DFT results

NbTaAg$_2$O$_6$ (R-3, #148) by DFT-PBE → unit cell volume (hexagonal axes) 372.9 Å³, number of atoms in the cell 30
La$_3$P$_2$Te (Immm, #71) by PET-OMat-S (machine-learned potential) → volume of the conventional unit cell (12 atoms) 356.1 Å³, volume per atom 29.68 Å³